{"compound": "Gd2 I2 Sb1", "space_group": "P3̄m1, trigonal", "method": "r²SCAN+rVV10", "energy above hull [meV/atom]": 0.0, "cohesive energy [eV/atom]": 4.34, "states at Fermi level [per eV per atom]": 0.35, "unenhanced Sommerfeld coefficient [mJ/(mol K²)]": 4.10, "density [g/cm³]": 6.52, "formation energy with spin-orbit coupling [eV/atom]": -1.472}
{"compound": "Ge5 Ho2 Rh3", "space_group": "Ibam, orthorhombic", "method": "DFT (r2SCAN)", "energy above hull [meV/atom]": 4, "states at Fermi level [per eV per atom]": 0.44, "unenhanced Sommerfeld coefficient [mJ/(mol K²)]": 10.4, "density [g/cm³]": 9.48}
{"compound": "Sr2Pt3CuSi4", "space_group": "P-4m2", "method": "DFT (r2SCAN)", "energy above hull [meV/atom]": 21, "cohesive energy [eV/atom]": 5.15, "states at Fermi level [per eV per atom]": 0.41, "unenhanced Sommerfeld coefficient [mJ/(mol K²)]": 9.6, "density [g/cm³]": 8.58, "formation energy with spin-orbit coupling [eV/atom]": -0.828}
{"compound": "C1 Y2", "space_group": "P6₃/mmc, hexagonal", "method": "DFT (r2SCAN)", "energy above hull [meV/atom]": 34, "cohesive energy [eV/atom]": 5.67, "states at Fermi level [per eV per atom]": 0.41, "unenhanced Sommerfeld coefficient [mJ/(mol K²)]": 2.88, "density [g/cm³]": 4.50}
{"compound": "Ac4Bi2N2S", "space_group": "C2/m", "method": "r²SCAN+rVV10", "energy above hull [meV/atom]": 17, "cohesive energy [eV/atom]": 5.21, "states at Fermi level [per eV per atom]": 0.16, "unenhanced Sommerfeld coefficient [mJ/(mol K²)]": 3.42, "density [g/cm³]": 8.43, "formation energy with spin-orbit coupling [eV/atom]": -1.533}
{"compound": "Ca2 Ga1 Pd4 Sb3", "space_group": "P4̄m2, tetragonal", "method": "DFT (r2SCAN)", "energy above hull [meV/atom]": 55, "cohesive energy [eV/atom]": 3.87, "states at Fermi level [per eV per atom]": 0.48, "unenhanced Sommerfeld coefficient [mJ/(mol K²)]": 11.4, "density [g/cm³]": 7.29, "formation energy with spin-orbit coupling [eV/atom]": -0.766}
{"compound": "Au1 Ba4 In3", "space_group": "P4/mmm, tetragonal", "method": "DFT (r2SCAN)", "energy above hull [meV/atom]": 62, "cohesive energy [eV/atom]": 2.92, "states at Fermi level [per eV per atom]": 0.66, "unenhanced Sommerfeld coefficient [mJ/(mol K²)]": 12.32, "density [g/cm³]": 6.13, "formation energy with spin-orbit coupling [eV/atom]": -0.568}
{"compound": "Co3 Ni1 V12", "space_group": "Pmmm, orthorhombic", "method": "DFT (r2SCAN)", "energy above hull [meV/atom]": 2, "cohesive energy [eV/atom]": 4.84, "states at Fermi level [per eV per atom]": 0.72, "unenhanced Sommerfeld coefficient [mJ/(mol K²)]": 27.2, "density [g/cm³]": 7.13}
{"compound": "Ag5 Cu1 F6", "space_group": "P1̄, triclinic", "method": "DFT (r2SCAN)", "energy above hull [meV/atom]": 70, "cohesive energy [eV/atom]": 3.15, "states at Fermi level [per eV per atom]": 0.20, "unenhanced Sommerfeld coefficient [mJ/(mol K²)]": 5.6, "density [g/cm³]": 7.14}
{"compound": "Ni12Al3Sn", "space_group": "P4/mmm", "method": "DFT (r2SCAN)", "energy above hull [meV/atom]": 10, "cohesive energy [eV/atom]": 4.71, "states at Fermi level [per eV per atom]": 0.56, "unenhanced Sommerfeld coefficient [mJ/(mol K²)]": 21.3, "density [g/cm³]": 8.25, "formation energy with spin-orbit coupling [eV/atom]": -0.342}
{"compound": "Cr4 Hf1 Ta1", "space_group": "F4̄3m, cubic", "method": "DFT (r2SCAN)", "energy above hull [meV/atom]": 66, "cohesive energy [eV/atom]": 4.65, "states at Fermi level [per eV per atom]": 0.52, "unenhanced Sommerfeld coefficient [mJ/(mol K²)]": 7.38, "density [g/cm³]": 11.13, "formation energy with spin-orbit coupling [eV/atom]": 0.059}
{"compound": "Au1 Se1 Sn2", "space_group": "R3̄m, rhombohedral", "method": "r²SCAN+rVV10", "energy above hull [meV/atom]": 69, "cohesive energy [eV/atom]": 3.60, "states at Fermi level [per eV per atom]": 0.42, "unenhanced Sommerfeld coefficient [mJ/(mol K²)]": 3.96, "density [g/cm³]": 8.94, "formation energy with spin-orbit coupling [eV/atom]": -0.235}